First-principles data

## rhombohedral Sn2Pd2ZrSc (R3m)
r2SCAN meta-GGA results
EFG V_zz (Sc): -0.32 ×10²¹ V/m²
electric field gradient asymmetry η at the scandium nucleus: 0.00
magnitude of the Sc quadrupole coupling constant: 1.71 MHz
max. NQR freq. (Sc): 0.367 MHz
EFG V_zz (Zr): 0.63 ×10²¹ V/m²
electric field gradient asymmetry η at the zirconium nucleus: 0.00

## trigonal Nb2SnPbS4 (P3m1), element: Sn
r²SCAN+rVV10 results
¹¹⁹Sn IS range over all sites: 0.12 mm/s
¹¹⁹Sn Mössbauer quadrupole splitting ΔE_Q: 1.12 mm/s

## monoclinic Rb11O5Br (C2/m)
r²SCAN with spin–orbit coupling results
hole-band spin splitting: 0.00 meV
linear spin-splitting coefficient for holes: 0.00 eV Å
conduction-band spin splitting: 0.00 meV
CB spin-splitting coefficient α: 0.00 eV Å

## orthorhombic InAg47S24 (Amm2)
r²SCANh results
enthalpy of formation: -0.2 eV per atom

## Fd-3m Ge(111)/P-3m1 Rb2PtC2(11-20)
r²SCAN+rVV10 results
work per unit area to separate the interface into two free surfaces: 1.03 J/m^2
shortest distance across the interface: 2.50 Å
interfacial dipole energy: 2.60 eV

## LaSi/InAlP2(001) metal-semiconductor junction
r2SCAN meta-GGA results
interface energy per unit area: -0.75 J/m^2

## amorphous 77.6SiO2–22.4Na2O (mol%)
r²SCAN+rVV10 results
remark: a learned potential made the glass
harmonic heat capacity at 500 K: 1.01 J/(g K)
harmonic heat capacity at 600 K: 1.07 J/(g K)

## orthorhombic ZrScGe4 (Amm2)
r2SCAN meta-GGA results
shear modulus G: 72.8 GPa
Young's modulus E: 176 GPa
Poisson's ratio: 0.21
theoretical density: 6.45 g/cm^3
B: 97.0 GPa
A^U: 0.35

## monoclinic Ga2La4Si5Ge (C2)
HSE06 hybrid DFT results
enthalpy of formation: -0.8 eV per atom

## monoclinic Zr3O7 (P21/m)
r²SCAN+rVV10 results
calculated energy gap: 3.8 eV

## tetragonal ordered Hf0.5Zr2.5Si2 (P4/m)
r2SCAN meta-GGA results
ħω_p (intraband, unscreened): 3.43 eV
lowest unscreened intraband plasma energy over electric-field directions: 3.21 eV
lowest plasmon frequency: 17.96 eV
solar absorptivity of the opaque material: 48 %
visible light transmittance of a 10 nm film: 26 %
hyperbolic spectral bandwidth Δ(ħω): 0.00 eV

## trigonal Sr2Na2N (P-3m1)
r2SCAN meta-GGA results
shear modulus G: 7 GPa
Young's modulus E: 18 GPa

## CuAl(SO4)2 (C2/m)
r2SCAN meta-GGA results
enthalpy of formation: -1.7 eV per atom

## rhombohedral Mo3Rh2O12 (R-3)
r2SCAN meta-GGA results
enthalpy of formation: -1.7 eV per atom

## rhombohedral Mg2B (0001) surface (R3m), outermost layer Mg, subsurface Mg, Mg and 2 B
r2SCAN meta-GGA results
work function: 3.9 eV

## NaTlBr4 (Cmcm)
r²SCAN+rVV10 results
distance between the nearest thallium and bromine atoms: 2.56 Å
distance between the nearest sodium and bromine atoms: 2.91 Å

## orthorhombic PuFePb2O8 (Cmmm)
r²SCAN+U results
largest sphere-integrated spin magnetisation: 4.02 μ_B

## Au5Sn/Ge(111) metal-semiconductor junction
r2SCAN meta-GGA results
interface energy per unit area: 0.25 J/m^2

## monoclinic FeCoS4 (P21/c)
r2SCAN meta-GGA results
N(E_F): 0.25 per eV per atom

## trigonal trimagnesium diphosphide (Mg3P2) (P-3m1)
BEEF-vdW results
bulk modulus K: 61 GPa

## P42/n Hf3Ge(100)/I41md NbP(001)
r²SCAN+rVV10 results
shortest distance across the interface: 2.62 Å

## rhombohedral BiZr2As (R3m)
r2SCAN meta-GGA results
distance between the nearest zirconium and arsenic atoms: 2.67 Å
distance between the nearest zirconium and bismuth atoms: 3.03 Å

## tetragonal In6AgLa (P4/mmm)
r2SCAN meta-GGA results
R(450 nm): 67 %
R(550 nm): 64 %
R(633 nm): 63 %
R(650 nm): 63 %

## tetragonal aluminium sulphide, substitutional N on the S site (NS), Wyckoff position 16h (0, 0.01, 0.75), at the chemical potential limit most favourable to the defect
r²SCAN with HSE06 band edges results
remark: further charges may be stable
E_f(q = +1, E_F = E_VBM): 2.62 eV
E_f(q = 0, E_F = E_VBM): 1.82 eV
E_f(q = -1, E_F = E_VBM): 2.56 eV